* tetragonal Y$_{5}$Ag$_{4}$Ga (P4/mmm): r²SCAN colour CIELAB (L*) 75, colour CIELAB (a*) 1, colour CIELAB (b*) 10, colour CIELAB (C*) 10
* tetragonal MoCrIr$_{2}$ (P4/mmm): r²SCAN colour CIELAB (L*) 83, colour CIELAB (a*) 0.00, colour CIELAB (b*) 2, colour CIELAB (C*) 2
* orthorhombic BaMgGe$_{2}$ (Pnma): r²SCAN colour CIELAB (L*) 72, colour CIELAB (a*) 0.00, colour CIELAB (b*) -6, colour CIELAB (C*) 6
* tetragonal LaPd$_{5}$Sn (P4/mmm): r²SCAN colour CIELAB (L*) 78, colour CIELAB (a*) -1, colour CIELAB (b*) 0.00, colour CIELAB (C*) 1
* tetragonal HfRh$_{4}$Zn$_{2}$Al (P4/mmm): r²SCAN colour CIELAB (L*) 76, colour CIELAB (a*) -3, colour CIELAB (b*) 2, colour CIELAB (C*) 4
* CaGdNi2P2 (P63/mmc): r²SCAN colour CIELAB (L*) 74, colour CIELAB (a*) -4, colour CIELAB (b*) 10, colour CIELAB (C*) 11
* tetragonal YAu$_{2}$Ga$_{2}$ (I4/mmm): r²SCAN colour CIELAB (L*) 79, colour CIELAB (a*) -3, colour CIELAB (b*) -1, colour CIELAB (C*) 4
* tetragonal TlCu$_{2}$S$_{2}$ (I4/mmm): r²SCAN colour CIELAB (L*) 63, colour CIELAB (a*) -8, colour CIELAB (b*) 10, colour CIELAB (C*) 13
* V3MoRu2 (P4/mmm): r²SCAN colour CIELAB (L*) 82, colour CIELAB (a*) 0.00, colour CIELAB (b*) -1, colour CIELAB (C*) 1
* rhombohedral Zn$_{5}$Al$_{3}$ (R$\bar{3}$m): r²SCAN colour CIELAB (L*) 90, colour CIELAB (a*) 3, colour CIELAB (b*) -5, colour CIELAB (C*) 5
* orthorhombic CoRhIr (Imm2): r²SCAN colour CIELAB (L*) 88, colour CIELAB (a*) 0.00, colour CIELAB (b*) 0.00, colour CIELAB (C*) 0.00
* hexagonal SmCuIn (P$\bar{6}$2m): r²SCAN colour CIELAB (L*) 78, colour CIELAB (a*) -5, colour CIELAB (b*) 5, colour CIELAB (C*) 7